{"compound": "Sn2Se3S", "space_group": "Pmn21", "method": "r²SCAN+rVV10", "C11 [GPa]": 116, "C12 [GPa]": 31.5, "C13 [GPa]": 11.8, "C22 [GPa]": 116, "C23 [GPa]": 12.0, "C33 [GPa]": 27.5}
{"compound": "C₂₆H₂₆Cd₂N₄O₁₀", "space_group": "P-1", "method": "r²SCAN+rVV10", "C24 [GPa]": -2.8, "C25 [GPa]": 2.3, "C26 [GPa]": 0.4, "C34 [GPa]": 5.1, "C35 [GPa]": 18.6, "C36 [GPa]": -0.4}
{"compound": "V₅RuGa₂", "space_group": "P-4m2", "method": "r2SCAN meta-GGA", "C11 [GPa]": 347, "C12 [GPa]": 126, "C13 [GPa]": 124, "C33 [GPa]": 384, "C44 [GPa]": 78.0, "C66 [GPa]": 67.2}
{"compound": "SrTi₂N₃", "space_group": "Immm", "method": "r2SCAN meta-GGA", "C11 [GPa]": 256, "C12 [GPa]": 112, "C13 [GPa]": 107, "C22 [GPa]": 365, "C23 [GPa]": 102, "C33 [GPa]": 355}
{"compound": "CoNi₂InC", "space_group": "P4/mmm", "method": "r2SCAN meta-GGA", "C11 [GPa]": 333, "C12 [GPa]": 141, "C13 [GPa]": 124, "C33 [GPa]": 367, "C44 [GPa]": 78.7, "C66 [GPa]": 60.8}
{"compound": "Ba₂SrYSe₄", "space_group": "P2/m", "method": "r²SCAN+rVV10", "C44 [GPa]": 44.8, "C55 [GPa]": 43.2, "C66 [GPa]": 31.7, "C15 [GPa]": -15.9, "C25 [GPa]": 17.1, "C35 [GPa]": -0.7}
{"compound": "Sc6Ni5Zn", "space_group": "Cmmm", "method": "r2SCAN meta-GGA", "C11 [GPa]": 173, "C12 [GPa]": 74.4, "C13 [GPa]": 82.7, "C22 [GPa]": 173, "C23 [GPa]": 81.2, "C33 [GPa]": 168}
{"compound": "Mg2Ga5Al2", "space_group": "P-1", "method": "r2SCAN meta-GGA", "C45 [GPa]": -0.6, "C46 [GPa]": -0.7, "C56 [GPa]": -6.9}
{"compound": "GeO", "space_group": "Pmn2₁", "method": "r²SCAN+rVV10", "C11 [GPa]": 160, "C12 [GPa]": 9.4, "C13 [GPa]": 54.0, "C22 [GPa]": 31.9, "C23 [GPa]": 5.3, "C33 [GPa]": 105}
{"compound": "Pd₅Se₂", "space_group": "C2/c", "method": "r2SCAN meta-GGA", "C11 [GPa]": 166, "C12 [GPa]": 116, "C13 [GPa]": 111, "C22 [GPa]": 160, "C23 [GPa]": 115, "C33 [GPa]": 161}
{"compound": "Sc₈HfZr₂", "space_group": "C2/m", "method": "r2SCAN meta-GGA", "C11 [GPa]": 105, "C12 [GPa]": 47.3, "C13 [GPa]": 25.3, "C22 [GPa]": 76.6, "C23 [GPa]": 48.3, "C33 [GPa]": 104}
{"compound": "Pd₂AgZn", "space_group": "P4/mmm", "method": "r2SCAN meta-GGA", "C11 [GPa]": 196, "C12 [GPa]": 105, "C13 [GPa]": 135, "C33 [GPa]": 166, "C44 [GPa]": 78.3, "C66 [GPa]": 60.2}
{"compound": "Ca₂YGa₆", "space_group": "P6/mmm", "method": "r2SCAN meta-GGA", "C11 [GPa]": 166, "C12 [GPa]": 37.4, "C13 [GPa]": 22.1, "C33 [GPa]": 87.1, "C44 [GPa]": 36.9}
{"compound": "BiZnVO₅", "space_group": "P2₁/c", "method": "r2SCAN meta-GGA", "C11 [GPa]": 116, "C12 [GPa]": 45.9, "C13 [GPa]": 53.2, "C22 [GPa]": 127, "C23 [GPa]": 48.9, "C33 [GPa]": 120}
{"compound": "YZr9O20", "space_group": "P1", "method": "r2SCAN meta-GGA", "C45 [GPa]": -19.2, "C46 [GPa]": -22.5, "C56 [GPa]": -12.8}
{"compound": "C₁₄H₁₈MgO₆", "space_group": "P2₁/c", "method": "r²SCAN+rVV10", "C46 [GPa]": 0.3}
{"compound": "SrAgAuAl₂", "space_group": "Imm2", "method": "r2SCAN meta-GGA", "C11 [GPa]": 107, "C12 [GPa]": 33.0, "C13 [GPa]": 64.1, "C22 [GPa]": 106, "C23 [GPa]": 63.1, "C33 [GPa]": 95.9}
{"compound": "Ca3La2", "space_group": "R-3m", "method": "r2SCAN meta-GGA", "C11 [GPa]": 42.8, "C12 [GPa]": 14.5, "C13 [GPa]": 5.0, "C33 [GPa]": 47.4, "C44 [GPa]": 8.9, "C14 [GPa]": -6.0}
{"compound": "Ba₂SrZn₂", "space_group": "Cmmm", "method": "r2SCAN meta-GGA", "C44 [GPa]": 10.6, "C55 [GPa]": 6.2, "C66 [GPa]": 11.4}
{"compound": "ordered ZrGa₀.₅Al₂.₅", "space_group": "Pbam", "method": "r2SCAN meta-GGA", "C11 [GPa]": 203, "C12 [GPa]": 55.3, "C13 [GPa]": 71.8, "C22 [GPa]": 202, "C23 [GPa]": 72.5, "C33 [GPa]": 191}
{"compound": "K3GeO3(NH2)", "space_group": "P-1", "method": "r2SCAN meta-GGA", "C11 [GPa]": 69.8, "C12 [GPa]": 22.3, "C13 [GPa]": 24.6, "C22 [GPa]": 61.4, "C23 [GPa]": 28.0, "C33 [GPa]": 52.6}
{"compound": "V₃O₅F", "space_group": "P2₁", "method": "r²SCAN+U", "C44 [GPa]": 118, "C55 [GPa]": 89.5, "C66 [GPa]": 135, "C15 [GPa]": 34.6, "C25 [GPa]": -8.4, "C35 [GPa]": 10.4}
{"compound": "Mn₂Ir", "space_group": "Cmcm", "method": "r2SCAN meta-GGA", "C44 [GPa]": 122, "C55 [GPa]": 146, "C66 [GPa]": 144}
{"compound": "Er₇Au₂Te₂", "space_group": "C2/m", "method": "r2SCAN meta-GGA", "C11 [GPa]": 125, "C12 [GPa]": 44.8, "C13 [GPa]": 41.1, "C22 [GPa]": 100, "C23 [GPa]": 46.0, "C33 [GPa]": 114}